DFT results

crystal & space group & functional & average volume per atom [Å3/atom] \\
\hline
Al$_{3}$AsP$_{2}$ & No. 44 & r2SCAN+rVV10 & 21.1 \\